Simulation summary

With LAK, we obtain for VCuCsN₂ (P4̄m2, no. 115) (remark: doubtful) a unit-cell volume of 89.94 Å³ and a number of atoms in the cell of 5.

Calculations on LiSr$_3$SbO$_6$ (R$\bar{3}$c, no. 167) with r2SCAN+D3(BJ) yield a volume of the unit cell (hexagonal axes) of 916.7 Å³ and a number of formula units Z of 6.

Calculations on Rb$_3$PdH$_3$ (P4/mmm, no. 123) with DFT-r2SCAN yield a cell volume V (7 atoms) of 174.4 Å³.

With DFT-r2SCAN, we obtain for Sc$_3$Co$_2$Ga$_9$ (Immm, no. 71) a volume of the unit cell (Z = 2) of 440.7 Å³ and a volume per atom of 15.74 Å³.

With DFT-r2SCAN, we obtain for Cu$_2$Mn$_3$O$_8$ (C2/m, no. 12) a unit-cell volume (Z = 2) of 260.0 Å³ and a volume per atom of 10.00 Å³.

With PET-OMAD-S (machine-learned potential), we obtain for Al$_5$InP$_2$As$_4$ (P3m1, no. 156) a unit cell volume of 274.2 Å³, a number of atoms in the cell of 12 and a volume per atom of 22.85 Å³.

With rev-vdW-DF2, we obtain for GeBi$_2$Sb$_2$Te$_7$ (P$\bar{3}$m1, no. 164) a volume of the conventional unit cell of 389.7 Å³ and a number of atoms in the cell of 12.

With DFT-r2SCAN, we obtain for Re10Ga11Si9 (P4) a cell volume V of 410.1 Å³ and a number of atoms in the cell of 30.